1. CaCoSi4O10 (No. 68): r2SCAN+U vibrational entropy (50 K) 21 J/(mol K), vibrational entropy (100 K) 70 J/(mol K), vibrational entropy (200 K) 173 J/(mol K), vibrational entropy (298 K) 266 J/(mol K), vibrational entropy (600 K) 478 J/(mol K), vibrational entropy (1000 K) 662 J/(mol K)
2. Mn5SnO12 (C2/m): r2SCAN+U+rVV10 vibrational entropy (50 K) 14 J/(mol K), vibrational entropy (100 K) 50 J/(mol K), vibrational entropy (200 K) 151 J/(mol K), vibrational entropy (298 K) 257 J/(mol K), vibrational entropy (600 K) 513 J/(mol K), vibrational entropy (1000 K) 729 J/(mol K)
3. Rb3AgHg2F9 (No. 164): r²SCAN energy above hull 21 meV/atom, cohesive energy 3.05 eV/atom, states at Fermi level 0.13 per eV per atom, unenhanced Sommerfeld coefficient 4.7 mJ/(mol K²), density 5.77 g/cm³, formation energy with spin-orbit coupling -2.112 eV/atom
4. TiPt2Al4 (No. 166), -1.5% biaxial strain in the (11-20) plane: PBEsol+DMFT electronic heat capacity coefficient γ 21.392 mJ/(mol K²)
5. TiTe2 (No. 166), two-dimensional (2D) nanosheet, 1 layer: PBEsol+DMFT electronic heat capacity coefficient γ 4.539 mJ/(mol K²)
6. Y3Mg3Rh2Au (No. 189): r²SCAN energy above hull 15 meV/atom, cohesive energy 4.21 eV/atom, states at Fermi level 0.58 per eV per atom, unenhanced Sommerfeld coefficient 12.42 mJ/(mol K²), density 6.45 g/cm³, formation energy with spin-orbit coupling -0.684 eV/atom
7. CuHgMn2O6 (No. 12): harmonic phonons (r2SCAN+U, with PBEsol+U's Born charges) ratio of the lowest phonon gap's upper edge to its lower (1 if there is no gap) by r2SCAN+U 1, zero-point energy by r2SCAN+U 70.5 meV per atom, vibrational entropy at 298 K by r2SCAN+U 185 J/(mol K), harmonic heat capacity at 298 K by r2SCAN+U 185 J/(mol K), harmonic heat capacity per volume at 298 K by r2SCAN+U 2.372 MJ/(m³·K)
8. Y3AuO6 (No. 2): r²SCAN isochoric heat capacity (50 K) 31 J/(mol K), isochoric heat capacity (100 K) 84 J/(mol K), isochoric heat capacity (200 K) 160 J/(mol K), isochoric heat capacity (298 K) 198 J/(mol K), isochoric heat capacity (600 K) 234 J/(mol K), isochoric heat capacity (1000 K) 244 J/(mol K)
9. Sc10Ga3Bi3 (P-62m): r²SCAN energy above hull 9 meV/atom, cohesive energy 4.14 eV/atom, states at Fermi level 0.56 per eV per atom, unenhanced Sommerfeld coefficient 21.0 mJ/(mol K²), density 5.90 g/cm³, formation energy with spin-orbit coupling -0.644 eV/atom
10. Ti4WMn5 (No. 123): PBEsol+DMFT electronic heat capacity coefficient γ 29.23 mJ/(mol K²)
11. NpTe3 (No. 63): r2SCAN+rVV10 energy above hull 0.0 meV/atom, cohesive energy 4.07 eV/atom, states at Fermi level 0.28 per eV per atom, unenhanced Sommerfeld coefficient 2.64 mJ/(mol K²), density 8.34 g/cm³, formation energy with spin-orbit coupling -0.908 eV/atom
12. SrMg2CuAu4 (No. 166): r²SCAN energy above hull 97 meV/atom, cohesive energy 3.36 eV/atom, states at Fermi level 0.33 per eV per atom, unenhanced Sommerfeld coefficient 6.24 mJ/(mol K²), density 10.09 g/cm³, formation energy with spin-orbit coupling -0.513 eV/atom
13. PdPt4Cu4 (No. 139): r²SCAN energy above hull 54 meV/atom, cohesive energy 4.82 eV/atom, states at Fermi level 0.57 per eV per atom, unenhanced Sommerfeld coefficient 12.06 mJ/(mol K²), density 15.33 g/cm³, formation energy with spin-orbit coupling -0.108 eV/atom
14. Hf2RuAl3 (No. 194): PBEsol+DMFT electronic heat capacity coefficient γ 13.860 mJ/(mol K²)
15. Mn2Si(P2O7)2 (No. 15): r2SCAN+U isochoric heat capacity (50 K) 52 J/(mol K), isochoric heat capacity (100 K) 139 J/(mol K), isochoric heat capacity (200 K) 256 J/(mol K), isochoric heat capacity (298 K) 330 J/(mol K), isochoric heat capacity (600 K) 443 J/(mol K), isochoric heat capacity (1000 K) 489 J/(mol K)
16. CuPd5 (R32): PBEsol+DMFT electronic heat capacity coefficient γ 39.984 mJ/(mol K²)
17. SrY2Mg9 (R-3m): r²SCAN energy above hull 14 meV/atom, cohesive energy 2.20 eV/atom, states at Fermi level 0.74 per eV per atom, unenhanced Sommerfeld coefficient 20.9 mJ/(mol K²), density 2.49 g/cm³
18. Y3RuZn2 (P4/mmm): PBEsol+DMFT electronic heat capacity coefficient γ 12.036 mJ/(mol K²)
19. MoPdPt14 (No. 123): r²SCAN energy above hull 21 meV/atom, cohesive energy 5.68 eV/atom, states at Fermi level 1.34 per eV per atom, unenhanced Sommerfeld coefficient 50.4 mJ/(mol K²), density 19.98 g/cm³, formation energy with spin-orbit coupling -0.095 eV/atom
20. tetragonal rutile VO2, (110) facet, 6.4 Å film: PBEsol+DMFT electronic heat capacity coefficient γ 26.532 mJ/(mol K²)
21. VS2 (No. 160), -1.2% uniaxial strain along [1-100]: PBEsol+DMFT electronic heat capacity coefficient γ 10.971 mJ/(mol K²)
22. La4Co2Zn3 (No. 10): r²SCAN energy above hull 60 meV/atom, cohesive energy 3.47 eV/atom, states at Fermi level 0.72 per eV per atom, unenhanced Sommerfeld coefficient 15.30 mJ/(mol K²), density 6.81 g/cm³
23. VFe2Ni (No. 123): r²SCAN energy above hull 55 meV/atom, cohesive energy 4.76 eV/atom, states at Fermi level 0.51 per eV per atom, unenhanced Sommerfeld coefficient 4.80 mJ/(mol K²), density 7.91 g/cm³
24. cubic spinel ZnIn2O4, element: Zn: r2SCAN, harmonic ratio of the lowest phonon gap's upper edge to its lower (1 if there is no gap) by r2SCAN 1.1, zero-point energy by r2SCAN 59.6 meV per atom, vibrational entropy at 298 K by r2SCAN 146.3 J/(mol K), mean frequency of Zn's vibrations by r2SCAN 168 cm⁻¹, mean force constant of Zn by r2SCAN 125 N/m, root-mean-square displacement of Zn along one axis at 0 K by r2SCAN 0.0417 Å